Cu4FeGe2S7 (C2)
functional: GW (G0W0@r2SCAN)
quasiparticle weight at valence top: 0.64
quasiparticle weight at conduction bottom: 0.74

monoclinic AgCuGeSe3 (No. 9)
functional: GW (G0W0@HSE06)
quasiparticle weight at valence top: 0.71
quasiparticle weight at conduction bottom: 0.74

Ga8SbAs7 (F-43m)
functional: GW (G0W0@r2SCAN)
quasiparticle weight at valence top: 0.76
quasiparticle weight at conduction bottom: 0.77
theoretical band gap with spin-orbit coupling: 0.84 eV

triclinic FeSi4P4 (No. 1)
functional: GW (G0W0@r2SCAN)
quasiparticle weight at valence top: 0.69
quasiparticle weight at conduction bottom: 0.75

triclinic TbCuW2O8 (No. 2)
functional: GW (G0W0@r2SCAN)
remark: 4f levels left out
quasiparticle weight at valence top: 0.63
quasiparticle weight at conduction bottom: 0.77

Y2Cu2O2SeS (P4mm)
functional: GW (G0W0@r2SCAN)
quasiparticle weight at valence top: 0.74
quasiparticle weight at conduction bottom: 0.80